{"formula": "tetragonal MnCoRhIr", "sg": "No. 123", "xc": "DFT-r2SCAN", "volume of the unit cell (Z = 2) [Å³]": 106.2}